Within r2SCAN+rVV10, TiV2S6 (P-31m) (remark: another spin order may be lower) is found to have a total spin moment per formula unit of 2.07 μB. Li2 Ni3 Sb2 (R3m) was studied in r2SCAN+rVV10, where its magnetic moment equals 0.00 μB per formula unit. Within PBE+rVV10L+U, Ag1 Cr2 Cu1 O4 (C2/m) (remark: another spin order may be lower) is found to have a magnetic moment of 6.0 μB per formula unit. K2 Po4 Rb2 Zr1 (P4/nmm) was studied in DFT-r2SCAN (remark: the magnetic order is undecided), where its total magnetic moment equals 0.2 μB/formula unit. Within DFT-r2SCAN, Cd1 F6 Tc1 (R-3) is found to have a net magnetic moment of 3.00 μB/formula unit. Within sX-LDA, Ba2 Ni1 O6 Pt1 (Fm-3m) is found to have a total spin moment of 4.0 μB per formula unit. Within DFT-r2SCAN, Hf4C3Sb (P63/mmc) is found to have a magnetic moment of 0.00 μB/formula unit. cinnabar (HgS) (P3_221) was studied in r2SCAN+rVV10, where its total magnetic moment equals 0.00 μB/formula unit. Fe1 Lu2 O6 Zn1 (R-3) was studied in PBEsol+SOC (remark: another spin order may be lower), where its magnetic moment per formula unit equals 2.00 μB. Within DFT-r2SCAN, As2 K1 Sn2 (R-3m) is found to have a net magnetic moment per formula unit of 0.00 μB. Mo1 Nb1 O8 V2 (Cmmm) was studied in MS2 (remark: another spin order may be lower), where its magnetic moment equals 4.59 μB/formula unit. Within DFT-r2SCAN, Rh1 Sc2 Si2 (Immm) is found to have a net moment of 0.00 μB per formula unit.